Task: estimate the r2SCAN result for the Ti$_{2}$Cu$_{2}$P$_{3}$ (0001) surface in No. 194.
Answer: workfunction 4.3 eV

Q: What does r2SCAN give for Ti$_{5}$Ge in No. 189?
A: The formation energy per atom is -0.2 eV per atom.

Task: estimate the r2SCAN result for Rh2S3 in R-3c.
Answer: average volume of rhodium atoms by Bader partitioning 14.1 Å³ and average volume of sulfur atoms by Bader partitioning 17.8 Å³

Q: What does DD-r²SCANH with spin-orbit coupling give for zinc blende ZnS in No. 216?
A: The computed band gap is 4.0 eV.
In the lab, it shows a band gap of 3.68 eV (cubic, 298 K).

Q: What does r2SCAN give for Zr$_{2}$Ru$_{12}$Si$_{7}$ in No. 174?
A: The average Bader charge of Zr is 1.78 e, the average Bader charge of Ru is -0.69 e and the average Bader charge of Si is 0.67 e.

Task: estimate the HSE06 result for Ag$_{6}$AsPS$_{8}$ in No. 6 (-0.8% strain applied along the [100] axis).
Answer: volume 22 A^3/atom

Q: What does r2SCAN give for Rb2NaBO3 in C2?
A: The convex hull distance ΔE$_{hull}$ is 20 meV/atom, the crystal binding energy relative to isolated atoms is 4.54 eV per atom and the theoretical density is 3.54 g cm⁻³.

Task: estimate the HSE06 with spin–orbit coupling result for p-type conduction in defect chalcopyrite zinc selenogallate in No. 82.
Answer: absolute Seebeck coefficient S(T = 900 K) at doping level N = 1e+18 cm⁻³ 699 μV K⁻¹, absolute Seebeck coefficient S(T = 900 K) at doping level N = 1e+19 cm⁻³ 501 μV K⁻¹, absolute Seebeck coefficient S(T = 900 K) at doping level N = 1e+20 cm⁻³ 307 μV K⁻¹ and absolute Seebeck coefficient S(T = 900 K) at doping level N = 1e+21 cm⁻³ 141 μV K⁻¹

Task: estimate the r²SCAN+rVV10 result for Rb2Y2US6 in C2/m.
Answer: electron density-of-states effective mass 15 m_0, effective conduction band density of states (300 K) 1.4e+21 per cm³, energy offset of the next same-spin conduction band 0.19 eV, density-of-states mass m$_{d}$* for holes 20 m_0, N$_{v}$ at 300 K 2.3e+21 per cm³ and separation of the two highest valence bands in the VBM spin channel 0.01 eV

Task: estimate the r2SCAN result for Sc$_{5}$HfZn$_{6}$ in No. 65.
Answer: average volume of scandium atoms by Bader partitioning 12.2 Å³, average volume of hafnium atoms by Bader partitioning 18.1 Å³ and average volume of zinc atoms by Bader partitioning 23.5 Å³

Q: What does r²SCAN+rVV10 shifted to the HSE06 gap give for tungsten(VI) nitride chloride in No. 2?
A: The RI at 589 nm (vibration direction 36° from b) is 2.34, the refractive index for 589 nm light polarised at an angle of 18° to the a-axis is 2.41 and the n (λ = 589 nm, E at 51° to c) is 2.43.

Task: estimate the r2SCAN result for the Y$_{3}$Ir$_{2}$Ge$_{3}$ (001) surface in No. 63 (YGe-terminated, with Y beneath).
Answer: workfunction 3.4 eV

Task: estimate the HSE06 result for scandium(III) selenite in No. 176.
Answer: computed E$_{g}$^dir 5.91 eV

Q: What does r²SCAN with HSE06 band edges give for F$_\text{O}$ in CaSc$_{2}$TiO$_{6}$ in No. 146 (on the 9b lattice site at 0.08, 0.71, 0.28) (remark: further charges may be stable)?
A: The zero-phonon line (ZPL) for hole capture at q = 0 is 4.08 eV, the d$_{FC}$ (hole capture, initial charge state 0) is 1.07 eV, the mean phonon energy E$_{ph}$ for capture of a hole by the 0 charge state is 72 meV, the Huang–Rhys factor S (lower bound, hole capture, q = 0) is 15.0, the classical hole capture barrier (q = 0) is 2.10 eV and the vertical emission energy for radiative hole capture by the 0 state is 3.00 eV.

Q: What does vdW-DF2 give for rubidium metaborate in No. 167?
A: The cell parameter a is 13.388 angstrom and the cell length c is 7.811 angstrom.
Measurements on RbBO2 (R-3c) find a = 13.21, c = 7.78 Å.

Q: What does r2SCAN give for ScAgAl$_{2}$ in No. 62?
A: The Fermi-level density of states is 0.13 per eV per atom.